First-principles data

Calculations on orthorhombic Nb2O5 (Cmmm) with PBE yield a conventional cell volume (14 atoms) of 196.7 Å³.

With PBEsol, we obtain for orthorhombic TiRu4Ge3 (Pmmm) a conventional cell volume of 108.8 Å³ and a number of formula units Z of 1.

Calculations on rhombohedral Pb2SSe (R-3m) with PBE yield a conventional cell volume (hexagonal axes) of 342.3 Å³ and a number of formula units Z of 3.

Calculations on antifluorite K2O (Fm-3m) with r2SCAN yield a conventional cell volume of 258.0 Å³ and a number of formula units Z of 4.

Calculations on Tl5Sn3 (P4/mmm) with LDA yield a conventional cell volume (Z = 1) of 216.0 Å³ and a volume per atom of 26.99 Å³.

Calculations on LaMo2Al20 (Fd-3m) with r2SCAN yield a conventional cell volume of 3095 Å³ and a number of formula units Z of 8.

Calculations on rhombohedral Ni2Pd3O8 (R-3m) with r²SCAN+U yield a conventional cell volume (hexagonal axes) of 457.1 Å³ and a number of atoms in the cell of 39.

Calculations on cubic V2WTa (Fm-3m) with r2SCAN yield a conventional cell volume (16 atoms) of 242.4 Å³.